{"formula": "Pa3In intermetallic", "sg": "I4/mmm, no. 139", "xc": "r2SCAN+rVV10", "net moment m per formula unit [μB]": 0.00}
{"formula": "PtIn16Sn15O56", "sg": "R-3m", "xc": "DFT (r2SCAN)", "net moment m per formula unit [μB]": 0.00}
{"formula": "lithium copper oxide (LiCuO)", "sg": "I4/mmm, no. 139", "xc": "DFT (r2SCAN)", "net moment m per formula unit [μB]": 0.00}
{"formula": "lithium palladium antimonide (LiPdSb)", "sg": "Cmcm, no. 63", "xc": "DFT (r2SCAN)", "net moment m per formula unit [μB]": 0.00}
{"formula": "silver copper gallium oxide (AgCu2GaO4)", "sg": "I-42m, no. 121", "xc": "PBEsol+SOC", "remark": "another spin order may be lower", "net moment m per formula unit [μB]": 1.93}
{"formula": "potassium iron cobalt arsenide (KFeCoAs2)", "sg": "I-4m2, no. 119", "xc": "DFT (r2SCAN)", "net moment m per formula unit [μB]": 0.00}
{"formula": "Co4GeSi", "sg": "P4/mmm, no. 123", "xc": "DFT (r2SCAN)", "remark": "another spin order may be lower", "net moment m per formula unit [μB]": 2.74}
{"formula": "lanthanum platinum hydride (LaPtH3)", "sg": "P-6m2, no. 187", "xc": "DFT (r2SCAN)", "net moment m per formula unit [μB]": 0.00}
{"formula": "KGdS4", "sg": "P4/nbm", "xc": "DFT (r2SCAN)", "net moment m per formula unit [μB]": 0.00}
{"formula": "Al18AsN17", "sg": "Fmm2, no. 42", "xc": "r2SCANh", "net moment m per formula unit [μB]": 0.00}
{"formula": "palladium silver selenide (PdAg2Se)", "sg": "Cmcm, no. 63", "xc": "DFT (r2SCAN)", "net moment m per formula unit [μB]": 0.00}
{"formula": "cobalt chromium nitride (Co3CrN4)", "sg": "I-42m, no. 121", "xc": "DFT (r2SCAN)", "net moment m per formula unit [μB]": 1.02}
{"formula": "yttrium orthoaluminate (YAlO3)", "sg": "Pnma, no. 62", "xc": "hybrid DFT (HSE06)", "net moment m per formula unit [μB]": 0.00}
{"formula": "Cu2GeSiO6", "sg": "R3, no. 146", "xc": "DFT (PBE)", "remark": "another spin order may be lower", "net moment m per formula unit [μB]": 0.97}
{"formula": "potassium cuprate(III) (KCuO2)", "sg": "Cmcm, no. 63", "xc": "r2SCAN+U", "net moment m per formula unit [μB]": 0.00}
{"formula": "scandium iron germanide (ScFe6Ge6)", "sg": "P6/mmm, no. 191", "xc": "DFT (LDA)", "remark": "not the ground state", "net moment m per formula unit [μB]": 11.78}